First-principles data

When Al8 Hg1 Ir9 in P4/nmm is calculated with r2SCAN, the unit cell volume is 500.4 Å³, the number of atoms in the cell is 36 and the volume per atom is 13.90 Å³. When Sb (antimony) in I4/mmm is calculated with r2SCAN, the unit cell volume (2 atoms) is 55.86 Å³. When Ga5 In1 P1 Sb5 in Pmm2 is calculated with PBEsol, the unit cell volume (12 atoms) is 334.5 Å³. We ran PBE on Ba3CdP2O in P4/mmm and found that its unit cell volume (7 atoms) is 229.6 Å³.